{"formula": "Zn2VSe4", "sg": "I-4, no. 82", "case": "+2.4% biaxial strain in the (001) plane", "xc": "PBEsol+DMFT", "maximum dynamically screened moment of a d shell in the paramagnetic state [Bohr magnetons]": 1.168, "largest instantaneous d-electron local moment [Bohr magnetons]": 2.017, "quasiparticle mass enhancement": 2.262}
{"formula": "K2MnCl5Br", "sg": "I4mm, no. 107", "xc": "PBEsol+DMFT", "maximum dynamically screened moment of a d shell in the paramagnetic state [Bohr magnetons]": 3.270, "largest instantaneous d-electron local moment [Bohr magnetons]": 3.479}
{"formula": "Ca2CoPtN", "sg": "P4/mmm, no. 123", "xc": "PBEsol+DMFT", "maximum dynamically screened moment of a d shell in the paramagnetic state [Bohr magnetons]": 1.496, "largest instantaneous d-electron local moment [Bohr magnetons]": 1.889}
{"formula": "Fe2AgS3", "sg": "Cmce", "xc": "PBEsol+DMFT", "maximum dynamically screened moment of a d shell in the paramagnetic state [Bohr magnetons]": 0.748, "largest instantaneous d-electron local moment [Bohr magnetons]": 1.990}